DFT results

[r2SCAN] Co2NiGe (space group P4/mmm): energy of formation = -0.07 eV/atom